Calculated properties

Pb4STe3 in C2/m
functional: r2SCAN
cell volume: 522.2 Å³
number of formula units Z: 2
volume per atom: 32.63 Å³

cubic perovskite CaNbO3 in Pm-3m
functional: MACE-MPA-0 (machine-learned potential)
unit cell volume (Z = 1): 65.85 Å³